DFT-PBEsol gives a neutral Ti antisite on the Ru site (next to 6 Ru, 4 Sc and 4 Ti) in Ru3Ti2Sc (space group P4/mmm, tetragonal) (54-site supercell, all Δμ = 0 relative to the elemental phases) a formation energy E_f of 1.94 eV.
r2SCAN+U predicts that Hf2CrBa3O9 (space group C2/m, monoclinic) has a hull distance of 40 meV atom⁻¹, a crystal density of 7.82 g/cc and a ΔH_f (incl. SOC) of -3.340 eV/atom.